Calculations on a (10-10)-oriented Pb5(PO4)3Cl surface [P6_3/m] (Pb termination above 2 O, from the bulk band edges) with r2SCAN yield a surface electron affinity χ of 2.22 eV.